First-principles data

IrSbS (No. 14) / DFT-r2SCAN / volume of the unit cell (Z = 4) 231.5 Å³
Ni5B2P (No. 140) / DFT-r2SCAN / volume of the unit cell (Z = 4) 294.4 Å³
GaYSe2 (No. 166) / r2SCAN+D4 / volume of the unit cell (hexagonal axes, 12 atoms) 325.7 Å³
CuTlSe (No. 129) / DFT-HSE06 / volume of the unit cell 145.5 Å³ / number of formula units Z 2 / volume per atom 24.25 Å³
Sn3Si2Ge4C3 (Cm) / SevenNet-l3i5 (machine-learned potential) / volume of the unit cell (24 atoms) 449.6 Å³ / volume per atom 18.73 Å³
Pt4PdLa2Si3 (No. 115) / DFT-r2SCAN / volume of the unit cell (Z = 1) 187.3 Å³
La4GeAsSe2 (No. 65) / DFT-PBEsol / volume of the unit cell (Z = 2) 450.1 Å³ / volume per atom 28.13 Å³
Al10PtNiTi2 (No. 139) / PET-OMat-S (machine-learned potential) / volume of the unit cell (28 atoms) 450.4 Å³
gallium niobate (No. 12) / PET-MAD-S 1.6 (machine-learned potential) / volume of the unit cell 299.1 Å³ / number of formula units Z 4
Al2In3As3P2 (No. 8) / DFT-PBEsol / volume of the unit cell 495.2 Å³ / number of formula units Z 2
RuCa5 (No. 87) / r2SCAN+rVV10 / volume of the unit cell (Z = 2) 427.2 Å³
AlCuAg2 (No. 47) / TM / volume of the unit cell (4 atoms) 59.61 Å³